[r²SCAN+rVV10] (0001)-oriented HfCl2 surface (space group P6_3/mmc): surface semilocal ionization energy = 3.78 eV, surface semilocal EA = 2.85 eV
[DFT (r2SCAN)] (01-12)-oriented SrTi(BO3)2 surface (space group R-3), terminated by half a plane of O, with B, O, half a plane of O and SrTi beneath: surface energy per unit area = 0.78 J m⁻²
[r²SCAN+rVV10] film of Zn(0001) on YVO4(100) (remark: this method failed a lab check: work of separation): ideal work of separation (W_sep) = 0.50 J m⁻²
[DFT (LDA)] GeSi3C3Sn (space group C2), P dopant on a C site (site 4 of 4), site fraction 1/12 (remark: doubtful: it includes the strain energy of another functional's geometry): substitutional energy = -0.81 eV